DFT results

Task: estimate the r2SCAN result for the 119Sn Mössbauer effect in Ca$_{2}$Cu$_{4}$GaSn$_{3}$ [P$\bar{4}$m2, tetragonal].
Answer: mean IS (vs. CaSnO$_{3}$ or SnO$_{2}$) 1.82 mm/s

Q: What does r2SCAN give for the 119Sn Mössbauer effect in Ca$_{4}$Sn$_{5}$Ge$_{2}$ [P2/m, monoclinic]?
A: The mean IS (vs. CaSnO$_{3}$ or SnO$_{2}$) is 2.29 mm/s.

Q: What does r2SCAN give for the 119Sn Mössbauer spectrum of La4NiSn8 [Pmm2]?
A: The mean IS (vs. CaSnO$_{3}$ or SnO$_{2}$) is 2.12 mm/s.

Task: estimate the r2SCAN result for the 119Sn Mössbauer effect in Sr$_{2}$CdZn$_{4}$Sn$_{3}$ [P$\bar{4}$m2, tetragonal].
Answer: mean IS (vs. CaSnO$_{3}$ or SnO$_{2}$) 1.86 mm/s

Q: What does r2SCAN give for the 119Sn Mössbauer effect in Sm$_{2}$Ru$_{3}$Sn$_{5}$ [I$\bar{4}$3m, cubic]?
A: The mean IS (vs. CaSnO$_{3}$ or SnO$_{2}$) is 1.84 mm/s.

Q: What does r2SCAN give for the 119Sn Mössbauer effect in Li$_{4}$Fe$_{3}$Sn$_{2}$V$_{3}$O$_{16}$ [P1, triclinic]?
A: The mean IS (vs. CaSnO$_{3}$ or SnO$_{2}$) is 0.23 mm/s.

Q: What does r2SCAN give for the 119Sn Mössbauer spectrum of LaRh2Sn4 [Pnma]?
A: The mean IS (vs. CaSnO$_{3}$ or SnO$_{2}$) is 1.90 mm/s.

Task: estimate the r2SCAN result for the 119Sn Mössbauer effect in CaNi$_{5}$Sn$_{3}$ [Cmcm, orthorhombic].
Answer: mean IS (vs. CaSnO$_{3}$ or SnO$_{2}$) 1.71 mm/s

Q: What does r2SCAN give for the 119Sn Mössbauer effect in Y$_{2}$NiSn$_{2}$ [C2/m, monoclinic]?
A: The mean IS (vs. CaSnO$_{3}$ or SnO$_{2}$) is 1.76 mm/s.

Q: What does r²SCAN+rVV10 give for the 119Sn Mössbauer effect in Ba$_{6}$Sn$_{7}$S$_{20}$ [C2/c, monoclinic]?
A: The mean IS (vs. CaSnO$_{3}$ or SnO$_{2}$) is 1.30 mm/s.

Q: What does r²SCAN+rVV10 give for the 119Sn Mössbauer effect in Sn$_{5}$PTe$_{4}$ [Imm2, orthorhombic]?
A: The mean IS (vs. CaSnO$_{3}$ or SnO$_{2}$) is 3.21 mm/s.

Q: What does r2SCAN give for the 119Sn Mössbauer effect in SrNi$_{3}$Sn$_{2}$ [C2/m, monoclinic]?
A: The mean IS (vs. CaSnO$_{3}$ or SnO$_{2}$) is 1.73 mm/s.